## Sr2ScSbO6 [P21/c], Mg on Sc's site, in the growth that favours it most
r2SCAN with HSE06 band edges results
formation energy with Fermi level at valence band top (charge +1): 0.65 eV
formation energy with Fermi level at valence band top (charge -1): 1.71 eV

## triclinic AgBi3O2(PO4)2 [P1], H interstitial, at the chemical potentials of the host's decomposition phases
r2SCAN with HSE06 band edges results
formation energy with Fermi level at valence band top (charge +1): -0.81 eV
formation energy with Fermi level at valence band top (charge 0): 1.92 eV
formation energy with Fermi level at valence band top (charge -1): 4.71 eV